formula & space group & method & result \\
\hline
InLaTe2 & R-3m & r2SCAN+rVV10 & 5s-projected electron count per Te site in the occupied bands 1.7; VBM-referenced center of mass of the occupied Te 5s partial DOS -11.29 eV; 5p-projected electron count per Te site in the occupied bands 4.4; VBM-referenced center of mass of the occupied Te 5p partial DOS -2.85 eV \\
MgBa3Si2 & Ibam & r2SCAN & 5p-projected electron count per Ba site in the occupied bands 6.0; VBM-referenced center of mass of the occupied Ba 5p partial DOS -13.94 eV; 3p-projected electron count per Si site in the occupied bands 4.3; VBM-referenced center of mass of the occupied Si 3p partial DOS -1.08 eV \\
C5H3Cl2HgI2N & C2/c & r2SCAN+rVV10 & 5d-projected electron count per Hg site in the occupied bands 9.9; VBM-referenced center of mass of the occupied Hg 5d partial DOS -6.04 eV; 2p-projected electron count per C site in the occupied bands 2.7; VBM-referenced center of mass of the occupied C 2p partial DOS -5.84 eV; 2p-projected electron count per N site in the occupied bands 3.5; VBM-referenced center of mass of the occupied N 2p partial DOS -4.65 eV \\
Sn5Rb6I6F10 & C2/m & r2SCAN+rVV10 & 4p-projected electron count per Rb site in the occupied bands 6.0; VBM-referenced center of mass of the occupied Rb 4p partial DOS -10.26 eV; 5s-projected electron count per Sn site in the occupied bands 1.7; VBM-referenced center of mass of the occupied Sn 5s partial DOS -4.66 eV; 5p-projected electron count per Sn site in the occupied bands 1.1; VBM-referenced center of mass of the occupied Sn 5p partial DOS -3.56 eV \\
Ta6Ba3Si4O26 & P-62m & r2SCAN & 2p-projected electron count per O site in the occupied bands 5.1; VBM-referenced center of mass of the occupied O 2p partial DOS -2.44 eV \\
Mn2ZrSnO6 & R3 & r2SCAN+U & 5p-projected electron count per Sn site in the occupied bands 0.9; VBM-referenced center of mass of the occupied Sn 5p partial DOS -5.02 eV; 2p-projected electron count per O site in the occupied bands 5.1; VBM-referenced center of mass of the occupied O 2p partial DOS -3.31 eV \\
GaV5B2 & I4/mcm & r2SCAN & 2p-projected electron count per B site in the occupied bands 2.7; occupied B 2p band center relative to the Fermi level -3.38 eV \\
Sn2MnY6 & P-62m & r2SCAN & 5p-projected electron count per Sn site in the occupied bands 3.3; occupied Sn 5p band center relative to the Fermi level -1.85 eV \\
ordered Ta0.5Nb0.5RuSb & Pm & r2SCAN & 5s-projected electron count per Sb site in the occupied bands 1.4; VBM-referenced center of mass of the occupied Sb 5s partial DOS -10.14 eV; 5p-projected electron count per Sb site in the occupied bands 3.4; VBM-referenced center of mass of the occupied Sb 5p partial DOS -3.62 eV \\
Al2AuSc & Cmcm & r2SCAN & 3d-projected electron count per Sc site in the occupied bands 1.9; occupied Sc 3d band center relative to the Fermi level -1.79 eV; 5d-projected electron count per Au site in the occupied bands 9.5; occupied Au 5d band center relative to the Fermi level -5.87 eV; 3p-projected electron count per Al site in the occupied bands 2.4; occupied Al 3p band center relative to the Fermi level -3.55 eV \\
Cu2TlO2 & Imma & r2SCAN+U & 2p-projected electron count per O site in the occupied bands 5.1; VBM-referenced center of mass of the occupied O 2p partial DOS -3.76 eV \\
LaNiPdSbAs & P4/nmm & r2SCAN & 5d-projected electron count per La site in the occupied bands 2.2; occupied La 5d band center relative to the Fermi level -3.00 eV; 4f-projected electron count per La site in the occupied bands 0.2; occupied La 4f band center relative to the Fermi level -2.00 eV; 3d-projected electron count per Ni site in the occupied bands 8.9; occupied Ni 3d band center relative to the Fermi level -2.28 eV \\
AgZrLa2 & P4/mmm & r2SCAN & 5d-projected electron count per La site in the occupied bands 2.4; occupied La 5d band center relative to the Fermi level -1.26 eV; 4f-projected electron count per La site in the occupied bands 0.1; occupied La 4f band center relative to the Fermi level -0.88 eV; 4d-projected electron count per Zr site in the occupied bands 2.9; occupied Zr 4d band center relative to the Fermi level -0.80 eV \\
Ti3NbN & Pm-3m & r2SCAN & 3d-projected electron count per Ti site in the occupied bands 2.7; occupied Ti 3d band center relative to the Fermi level -1.73 eV; 4d-projected electron count per Nb site in the occupied bands 4.4; occupied Nb 4d band center relative to the Fermi level -1.37 eV; 2p-projected electron count per N site in the occupied bands 4.2; occupied N 2p band center relative to the Fermi level -5.05 eV \\
UAu2Tl2Te4 & C2/m & r2SCAN+rVV10 & 6s-projected electron count per Tl site in the occupied bands 1.9; VBM-referenced center of mass of the occupied Tl 6s partial DOS -5.35 eV; 6p-projected electron count per Tl site in the occupied bands 1.1; 5d-projected electron count per Au site in the occupied bands 9.7; VBM-referenced center of mass of the occupied Au 5d partial DOS -4.27 eV; 6d-projected electron count per U site in the occupied bands 2.5 \\
C11H9CdN7O4 & P-1 & r2SCAN+rVV10 & 2p-projected electron count per N site in the occupied bands 3.0; VBM-referenced center of mass of the occupied N 2p partial DOS -5.13 eV; 1s-projected electron count per H site in the occupied bands 0.7; VBM-referenced center of mass of the occupied H 1s partial DOS -6.50 eV \\
NpTeO6 & R-3 & r2SCAN & 6d-projected electron count per Np site in the occupied bands 1.6; VBM-referenced center of mass of the occupied Np 6d partial DOS -3.48 eV; 5f-projected electron count per Np site in the occupied bands 3.5; VBM-referenced center of mass of the occupied Np 5f partial DOS -1.55 eV; 5s-projected electron count per Te site in the occupied bands 0.7; VBM-referenced center of mass of the occupied Te 5s partial DOS -9.59 eV \\
Pt5Pd4Mn4 & I4/m & r2SCAN & 3d-projected electron count per Mn site in the occupied bands 5.4; occupied Mn 3d band center relative to the Fermi level -3.09 eV; 4d-projected electron count per Pd site in the occupied bands 9.4; occupied Pd 4d band center relative to the Fermi level -2.82 eV; 5d-projected electron count per Pt site in the occupied bands 9.1; occupied Pt 5d band center relative to the Fermi level -3.26 eV \\
La4P3F & Cmmm & r2SCAN+rVV10 & 5d-projected electron count per La site in the occupied bands 2.0; occupied La 5d band center relative to the Fermi level -2.80 eV; 4f-projected electron count per La site in the occupied bands 0.2; occupied La 4f band center relative to the Fermi level -2.10 eV; 3p-projected electron count per P site in the occupied bands 3.7; occupied P 3p band center relative to the Fermi level -2.61 eV \\
PtIrRh2La8 & P2/m & r2SCAN & 5d-projected electron count per La site in the occupied bands 2.0; occupied La 5d band center relative to the Fermi level -1.97 eV; 4f-projected electron count per La site in the occupied bands 0.2; occupied La 4f band center relative to the Fermi level -2.32 eV; 4d-projected electron count per Rh site in the occupied bands 8.3; occupied Rh 4d band center relative to the Fermi level -2.92 eV \\
Rb2Au2ThSe4 & C2/m & r2SCAN+rVV10 & 4p-projected electron count per Rb site in the occupied bands 6.0; VBM-referenced center of mass of the occupied Rb 4p partial DOS -11.47 eV; 5d-projected electron count per Au site in the occupied bands 9.7; VBM-referenced center of mass of the occupied Au 5d partial DOS -3.87 eV; 6d-projected electron count per Th site in the occupied bands 2.4; 5f-projected electron count per Th site in the occupied bands 0.6 \\
C16H30N4O2S2 & P-1 & r2SCAN+rVV10 & 2p-projected electron count per C site in the occupied bands 2.8; VBM-referenced center of mass of the occupied C 2p partial DOS -5.34 eV; 1s-projected electron count per H site in the occupied bands 0.7; VBM-referenced center of mass of the occupied H 1s partial DOS -5.54 eV; 2p-projected electron count per O site in the occupied bands 4.7; VBM-referenced center of mass of the occupied O 2p partial DOS -3.95 eV \\
Al5InCa4Sr & P-6m2 & r2SCAN & 5s-projected electron count per In site in the occupied bands 1.6; occupied In 5s band center relative to the Fermi level -4.98 eV; 5p-projected electron count per In site in the occupied bands 3.3; occupied In 5p band center relative to the Fermi level -0.87 eV; 3p-projected electron count per Al site in the occupied bands 2.7; occupied Al 3p band center relative to the Fermi level -2.54 eV \\
Ge3AsTe6 & P21/m & r2SCAN+rVV10 & 4p-projected electron count per As site in the occupied bands 3.2; occupied As 4p band center relative to the Fermi level -3.75 eV; 5s-projected electron count per Te site in the occupied bands 1.8; occupied Te 5s band center relative to the Fermi level -11.29 eV; 5p-projected electron count per Te site in the occupied bands 4.0; occupied Te 5p band center relative to the Fermi level -2.93 eV \\